Computed values

hybrid DFT (HSE06) run on β-Cu2HgI4 [I-42m] finished: enthalpy of formation = -0.40 eV per atom
r2SCAN+rVV10 run on ZnTlCl3 [Cmcm] finished: enthalpy of formation = -1.33 eV per atom